DFT results

crystal  symmetry  system  theory  result
Al2AuTi2  P4/mbm  -  r²SCAN  reflectance (450 nm) 52 %; reflectance (550 nm) 51 %; reflectance (633 nm) 53 %; reflectance (650 nm) 53 %
Ba2SnO4(001)/TeO2(101)  -  -  r²SCAN+rVV10  work of separation 0.820 J/m²; shortest distance across 1.93 Å; interface dipole -2.23 eV
Ni2CrWO8  Pmma  (101) surface  r²SCAN  surface energy 0.57 J/m²
BaN3V  Cmcm  -  PET-MAD-S 1.6 (machine-learned potential)  formation energy -1.03 eV per atom
ClGeI  Pnma  lattice fixed to that of SnClI  HSE06  calculated smallest direct gap 2.964 eV
ZrOsGe  P-62m  (11-21) surface, ending in OsGe over Zr  r²SCAN  work function 4.55 eV
Cs5KF6  C2/m  -  HSE06  calculated least direct gap 7.35 eV; calculated band gap with spin-orbit coupling 7.30 eV
Lu2O12S3  R-3c  -  r²SCAN+SOC  valence spin splitting 0.00 meV; valence spin splitting coefficient α 0.00 eV Å; conduction spin splitting 0.00 meV; conduction spin splitting coefficient α 0.00 eV Å
La4NiAl3O12  I4/mmm  -  r²SCAN+U  electrons per atom (filled shells, Al 3p) 0.6; band centre from the valence band top (filled shells, Al 3p) -4.58 eV; electrons per atom (filled shells, O 2p) 5.0; band centre from the valence band top (filled shells, O 2p) -2.80 eV
Ba3O9PaPu2  C2/m  -  r²SCAN+U  mean Bader charge (Ba) 1.58 e; mean Bader charge (Pa) 2.89 e; mean Bader charge (Pu) 2.23 e; mean Bader charge (O) -1.34 e
Bi2Cs2LiLu  Ibam  -  r²SCAN+rVV10  calculated band gap 1.31 eV
alpha-oxovanadium(IV) sulfate  -  -  r²SCAN+U+rVV10  magnetisation 0.15 T
CaO3Sr2  Fddd  -  r²SCAN  rms displacement along one axis at 298 K (Sr) 0.074 Å; rms displacement along one axis at 298 K (Ca) 0.079 Å; rms displacement along one axis at 298 K (O) 0.085 Å
YSeF (yttrium selenide fluoride)  Cmcm  -  r²SCAN  mean electron effective mass 2.00 electron masses
Pd2Sr2Zn  Immm  -  r²SCAN  elastic constant (C11) 103 GPa; elastic constant (C12) 49.2 GPa; elastic constant (C13) 34.6 GPa; elastic constant (C22) 86.5 GPa; elastic constant (C23) 28.9 GPa; elastic constant (C33) 84.3 GPa
AgCl6CuSc  C2/c  -  r²SCAN+U  electrons per atom (filled shells, Ag 4d) 9.9; band centre from the valence band top (filled shells, Ag 4d) -1.72 eV; electrons per atom (filled shells, Cu 3d) 9.4; band centre from the valence band top (filled shells, Cu 3d) -3.83 eV; electrons per atom (filled shells, Sc 3d) 1.5; electrons per atom (filled shells, Cl 3p) 5.5